ScNbO4 (space group Pmn21) | PET-OMat-S (machine-learned potential) | volume of the unit cell (12 atoms) 143.8 Å³ | volume per atom 11.98 Å³
Al3Ga3Zn (space group R3) | r2SCAN meta-GGA | conventional cell volume (hexagonal axes) 342.9 Å³ | number of formula units Z 3
Re2MoRuNi2O11F (space group Amm2) | r2SCAN meta-GGA | conventional cell volume 387.0 Å³ | number of formula units Z 2
Zn5MgTe6 (space group Pmm2) | DFT (PBEsol) | unit cell volume (12 atoms) 345.2 Å³
PdAu (space group I4_1/amd) | DFT (PBEsol) | conventional cell volume (Z = 4) 125.8 Å³
GeSi3 (space group C2/m) | r2SCAN meta-GGA | volume of the unit cell 331.8 Å³ | number of formula units Z 4
Ni5MgAs2 (space group C2/m) | r2SCAN meta-GGA | conventional cell volume (Z = 2) 210.6 Å³
Sr2LaGaO5 (space group Ima2) | HSE06 hybrid DFT | unit cell volume 531.0 Å³ | number of formula units Z 4 | volume per atom 14.75 Å³
Si4CSn2Ge (space group Cm) | DFT (PBEsol) | unit-cell volume 327.2 Å³ | number of atoms in the cell 16
SnRhY (space group P-62m) | r2SCAN meta-GGA | unit-cell volume (9 atoms) 188.5 Å³
CuMnS2 (space group P63/mmc) | MACE-MPA-0 (machine-learned potential) | unit-cell volume (Z = 2) 133.3 Å³
SnCdO2 (space group P4mm) | PBE+D3(BJ) | cell volume 67.38 Å³ | number of formula units Z 1 | volume per atom 16.85 Å³
Si2CAs4 (space group Aea2) | PET-OMat-S (machine-learned potential) | unit-cell volume 678.8 Å³ | number of atoms in the cell 28 | volume per atom 24.24 Å³
Hf2BiKO6 (space group Amm2) | MACE-MPA-0 (machine-learned potential) | unit-cell volume 290.3 Å³ | number of formula units Z 2
Bi7CoSc (space group C2/m) | r2SCAN+rVV10 | conventional cell volume (Z = 4) 1088 Å³
IrPdIn (space group C2/m) | HSE06 hybrid DFT | cell volume V 193.1 Å³ | number of atoms in the cell 12